Computed values

TiPd6Au in P4/mmm was studied in r²SCAN, where its electronic DOS at the Fermi energy equals 0.66 per eV per atom.
Within r²SCAN, TiNiH3 in Cmcm is found to have an electronic DOS at the Fermi energy of 0.32 per eV per atom.